First-principles data

Within GGA-PBE, BaZrF6 (space group P63/mmc) is found to have a volume of the conventional unit cell (16 atoms) of 396.8 Å³.
Within r2SCAN+D3(BJ)-ATM, tetragonal AgSi<sub>2</sub>V (space group P4/mmm) is found to have a unit cell volume (Z = 1) of 58.06 Å³.
Within r2SCAN+rVV10, monoclinic BaBeSe<sub>2</sub> (space group C2/c) is found to have a unit cell volume (16 atoms) of 403.7 Å³.
Within GGA-PBEsol, InVO4 (space group Cmcm) is found to have a cell volume (24 atoms) of 325.7 Å³.
tetragonal MoS<sub>5</sub>Zr (space group I4mm) was studied in GGA-PBEsol, where its unit-cell volume equals 483.7 Å³, its number of atoms in the cell equals 14 and its volume per atom equals 34.55 Å³.
Within GGA-PBEsol, Au2As (space group Fm-3m) is found to have a cell volume (12 atoms) of 236.5 Å³ and a volume per atom of 19.71 Å³.
Within GGA-PBEsol, cubic Al<sub>4</sub>PSb<sub>3</sub> (space group P-43m) is found to have a cell volume V of 214.8 Å³ and a number of formula units Z of 1.
Within AM05, CaNi4GeP2 (space group P4/mmm) is found to have a unit cell volume (Z = 1) of 108.2 Å³ and a volume per atom of 13.52 Å³.
orthorhombic barium disulfide (space group Cmce) was studied in HSEsol, where its cell volume equals 353.5 Å³, its number of formula units Z equals 4 and its volume per atom equals 29.46 Å³.
tetragonal Ge<sub>4</sub>Mn<sub>12</sub>N<sub>3</sub> (space group P4/m) was studied in r²SCAN, where its volume of the unit cell (Z = 1) equals 246.6 Å³.
monoclinic Al<sub>3</sub>Pd<sub>7</sub> (space group C2/m) was studied in MEAM (force field), where its conventional cell volume (Z = 2) equals 275.8 Å³.
Within r²SCAN, ferroelectric PS<sub>3</sub>Sn is found to have a unit cell volume (Z = 4) of 493.6 Å³.